First-principles data

At the DFT-HSE06 level, CePaAsN2 [I4mm] shows a theoretical band gap of 0.69 eV. According to DFT-r2SCAN, Au2Ge2La [I4/mmm] has an average QTAIM charge of La of 1.62 e, an average QTAIM charge of Au of -0.70 e and an average QTAIM charge of Ge of -0.11 e. According to r²SCAN+rVV10, ordered W0.5Mo0.5Te2 [Cmm2] has an energy above the convex hull of 25 meV per atom, a cohesive energy E_c of 4.25 eV per atom, a volumetric mass density of 8.31 g/cm3 and a formation energy E_f calculated with spin–orbit coupling (SOC) of -0.167 eV per atom. According to DFT-r2SCAN, Ag2F6K [P4/mmm] has a theoretical band gap of 0.00 eV.